{"compound": "HgO2", "space_group": "#12", "method": "r2SCAN+rVV10", "volume of the unit cell (Z = 2) [Å³]": 85.38}
{"compound": "PdZn", "space_group": "R-3m", "method": "vdW-DF-cx", "unit cell volume (hexagonal axes) [Å³]": 84.89, "number of formula units Z": 3}
{"compound": "Pd2SeSCl2", "space_group": "Cm", "method": "r2SCAN+rVV10", "unit cell volume (Z = 2) [Å³]": 266.4}
{"compound": "N5Nb3V2", "space_group": "#166", "method": "PET-OMat-S (machine-learned potential)", "cell volume (hexagonal axes, 30 atoms) [Å³]": 304.6, "volume per atom [Å³]": 10.15}
{"compound": "CuMg4Zn", "space_group": "#97", "method": "PBEsol", "volume of the unit cell [Å³]": 220.6, "number of atoms in the cell": 12, "volume per atom [Å³]": 18.38}
{"compound": "Bi2CN2O2", "space_group": "P-3m1", "method": "r2SCAN", "unit-cell volume (7 atoms) [Å³]": 109.5, "volume per atom [Å³]": 15.65}
{"compound": "As4InTe7", "space_group": "#164", "method": "r2SCAN+rVV10", "unit-cell volume [Å³]": 339.8, "number of formula units Z": 1}
{"compound": "PbTl2Se2O8", "space_group": "R-3m", "method": "TM", "unit-cell volume (hexagonal axes) [Å³]": 623.6, "number of formula units Z": 3}
{"compound": "ThSnOSe2", "space_group": "P4/nmm", "method": "r2SCAN+rVV10", "cell volume (Z = 2) [Å³]": 223.2}
{"compound": "KNO2", "space_group": "#8", "method": "MACE-MPA-0 (machine-learned potential)", "volume of the unit cell [Å³]": 157.2, "number of atoms in the cell": 8, "volume per atom [Å³]": 19.64}
{"compound": "La2O2(SO4)", "space_group": "C2/c", "method": "r2SCAN+D4", "unit cell volume (36 atoms) [Å³]": 491.0}
{"compound": "BTe", "space_group": "#164", "method": "rev-vdW-DF2", "volume of the conventional unit cell [Å³]": 83.93, "number of atoms in the cell": 4, "volume per atom [Å³]": 20.98}
{"compound": "F2Fe", "space_group": "#162", "method": "r2SCAN+U", "unit cell volume [Å³]": 108.8, "number of atoms in the cell": 9}
{"compound": "Al4GeRhSc", "space_group": "#123", "method": "PBEsol", "volume of the conventional unit cell [Å³]": 116.4, "number of formula units Z": 1, "volume per atom [Å³]": 16.62}
{"compound": "ScPd2Cu", "space_group": "I4/mmm", "method": "PET-OMat-S (machine-learned potential)", "unit cell volume [Å³]": 124.2, "number of formula units Z": 2}
{"compound": "PbTiNAs", "space_group": "P3m1", "method": "PET-OMat-S (machine-learned potential)", "unit cell volume [Å³]": 80.12, "number of atoms in the cell": 4}
{"compound": "Cu4Pd4Pt3", "space_group": "#12", "method": "LDA", "volume of the conventional unit cell (Z = 2) [Å³]": 292.6, "volume per atom [Å³]": 13.30}
{"compound": "FeB-type BMn", "method": "SevenNet-0 (machine-learned potential)", "conventional cell volume [Å³]": 66.67, "number of atoms in the cell": 8}
{"compound": "Hf2ZrN2", "space_group": "R3m", "method": "r2SCAN", "unit-cell volume (hexagonal axes, Z = 3) [Å³]": 212.5, "volume per atom [Å³]": 14.17}
{"compound": "GaInS2", "space_group": "#46", "method": "r2SCAN", "remark": "doubtful: two programs disagree under PBEsol", "unit-cell volume [Å³]": 385.2, "number of formula units Z": 4}
{"compound": "O2Sn", "space_group": "#180", "method": "PBEsol", "cell volume V (Z = 3) [Å³]": 204.0}
{"compound": "Gd2La2N3O", "space_group": "#6", "method": "SevenNet-l3i5 (machine-learned potential)", "conventional cell volume (8 atoms) [Å³]": 133.6}
{"compound": "Al2N4ZnZr", "space_group": "#186", "method": "r2SCAN", "volume of the conventional unit cell (Z = 2) [Å³]": 181.8}
{"compound": "RuRh4Co5", "space_group": "P4/mmm", "method": "PBEsol", "remark": "doubtful: it relaxed to a cell whose proportions differ from the given one's by over 8%", "cell volume V [Å³]": 123.2, "number of formula units Z": 1, "volume per atom [Å³]": 12.32}